Computed values

## Sc0.5Ti0.5Pd2In (space group Fm-3m), random-alloy phase
r2SCAN results
mixing enthalpy: -3.3 meV/atom
regular-solution coefficient of the mixing energy: -0.052 eV per shared site
density ρ: 9.19 g/cm³
(V − V_Vegard)/V_Vegard: 0.0 %